Simulation summary

r2SCAN with spin–orbit coupling predicts that tetragonal NiCo8Si4B2 [I-42m, No. 121] has a MCA constant of 0.30 MJ/m³, a dimensionless magnetic hardness (κ) of 1.16, an upper bound on (BH)_max of 55 kJ/m³ and a spin-only saturation magnetization μ₀M_s of 0.53 T. r2SCAN with spin–orbit coupling predicts that orthorhombic CoFr2O3 [Cmcm, No. 63] has a MCA constant of 0.59 MJ/m³ and an E_MAE of 0.52 meV per magnetic atom. r2SCAN with spin–orbit coupling gives triclinic VTa2F12 [P-1, No. 2] a MCA constant of 0.023 MJ/m³, an E_MAE of 0.029 meV per magnetic atom and a spin-only saturation magnetization μ₀M_s of 0.17 T. r2SCAN with spin–orbit coupling gives trigonal TlGeRuO6 [P312, No. 149] a MCA constant of 1.49 MJ/m³ and an E_MAE of 0.97 meV per magnetic atom. r2SCAN with spin–orbit coupling gives BaMn2Ge2 [I4/mmm] a MCA constant of 0.52 MJ/m³ and an E_MAE of 0.18 meV per magnetic atom. r2SCAN with spin–orbit coupling predicts that orthorhombic Ru3Cr2V3 [Immm, No. 71] has a MCA constant of 0.33 MJ/m³ and an E_MAE of 0.055 meV per magnetic atom. r2SCAN with spin–orbit coupling gives tetragonal Pt9CrTa2 [P4/mmm, No. 123] a MCA constant of -1.34 MJ/m³, an E_MAE of -1.6 meV per magnetic atom and a spin-only saturation magnetization μ₀M_s of 0.26 T. r2SCAN with spin–orbit coupling predicts that tetragonal Mn3K4F12 [I4_1/amd, No. 141] has a MCA constant of -0.20 MJ/m³ and an E_MAE of -0.12 meV per magnetic atom. r2SCAN with spin–orbit coupling gives Fe2NiPt9 [P4/mmm] a MCA constant of -1.23 MJ/m³, an E_MAE of -0.45 meV per magnetic atom and a spin-only saturation magnetization μ₀M_s of 0.74 T. r2SCAN with spin–orbit coupling predicts that tetragonal Ir3Co4 [I4/mmm, No. 139] has a MCA constant of 14.6 MJ/m³ and an E_MAE of 2.0 meV per magnetic atom. r2SCAN with spin–orbit coupling predicts that monoclinic CuPdNi3 [C2/m, No. 12] has a MCA constant of 0.36 MJ/m³, an E_MAE of 0.044 meV per magnetic atom, an anisotropy field of 1.9 T, a dimensionless magnetic hardness (κ) of 1.40, an upper bound on (BH)_max of 46 kJ/m³ and a spin-only saturation magnetization μ₀M_s of 0.48 T. r2SCAN with spin–orbit coupling gives VMnPd6 [P4/mmm] a MCA constant of 0.12 MJ/m³ and an E_MAE of 0.044 meV per magnetic atom. r2SCAN with spin–orbit coupling predicts that tetragonal Ru2FeV [P4/mmm, No. 123] has a MCA constant of -1.48 MJ/m³ and an E_MAE of -0.49 meV per magnetic atom. r2SCAN with spin–orbit coupling gives monoclinic MnAgCsCl4 [P2_1/m, No. 11] a MCA constant of 0.0077 MJ/m³ and an E_MAE of 0.0094 meV per magnetic atom. r2SCAN with spin–orbit coupling predicts that monoclinic Pt8Fe2Ti [C2/m, No. 12] has a MCA constant of 1.71 MJ/m³, an E_MAE of 0.87 meV per magnetic atom, an anisotropy field of 7.7 T, a dimensionless magnetic hardness (κ) of 2.62, an upper bound on (BH)_max of 62 kJ/m³ and a spin-only saturation magnetization μ₀M_s of 0.56 T. r2SCAN with spin–orbit coupling predicts that TlCrGeCl6 [P312] has a MCA constant of 0.0047 MJ/m³ and an E_MAE of 0.0074 meV per magnetic atom.